When DyTiGe in P4/nmm is calculated with r2SCAN meta-GGA, the unit cell volume (6 atoms) is 125.5 Å³. We ran MACE-MPA-0 (machine-learned potential) on InAlO3 in C2/m and found that its unit cell volume (Z = 4) is 224.9 Å³. When Zr2VC3 in P-3m1 is calculated with mBEEF, the unit cell volume is 69.07 Å³ and the number of formula units Z is 1. When LuAgSe2 in Pnma is calculated with HSE06 hybrid DFT, the unit cell volume is 396.3 Å³ and the number of atoms in the cell is 16. When Ca2CuO3 in Immm is calculated with r2SCAN meta-GGA, the unit cell volume (Z = 2) is 149.9 Å³. We ran DFT (PBEsol) on Ba4RhAu in P4/mmm and found that its unit cell volume (Z = 1) is 221.0 Å³ and its volume per atom is 36.83 Å³. We ran DFT (PBEsol) on ordered Sc0.5In0.25Ga0.25N in Amm2 and found that its unit cell volume (16 atoms) is 221.0 Å³ and its volume per atom is 13.81 Å³. We ran r2SCAN meta-GGA on omega-phase Ti and found that its unit cell volume (3 atoms) is 51.03 Å³. When Sr2TaVO6 in P21/c is calculated with r²SCAN+U, the unit cell volume (20 atoms) is 249.2 Å³ and the volume per atom is 12.46 Å³. When MnSc2TeO8 in Cmmm is calculated with r²SCAN+U, the unit cell volume (Z = 2) is 270.0 Å³. We ran r2SCAN meta-GGA on RaCoO2 in Cmcm and found that its unit cell volume is 267.0 Å³, its number of atoms in the cell is 16 and its volume per atom is 16.69 Å³. When BiSn3Se4Br in Cm is calculated with r²SCAN+rVV10, the unit cell volume (18 atoms) is 536.4 Å³. When GaN in P63/mmc is calculated with rev-vdW-DF2, the unit cell volume (Z = 2) is 63.27 Å³. When CdHgTe2 in R3m is calculated with vdW-DF2, the unit cell volume (hexagonal axes, 24 atoms) is 965.8 Å³. When Zn2CuGaSe4 in Amm2 is calculated with MACE-MPA-0 (machine-learned potential), the unit cell volume is 373.2 Å³ and the number of formula units Z is 2. When TiP4 in Cmmm is calculated with rVV10, the unit cell volume (10 atoms) is 168.6 Å³.